| formula | space group | system | functional | total magnetic moment of the cell with one extra Ge atom relative to the pristine cell [μ_B] |
|---|---|---|---|---|
| fluorite-type CoSi2 | Fm-3m | interstitial Ge | r2SCAN | 0.00 |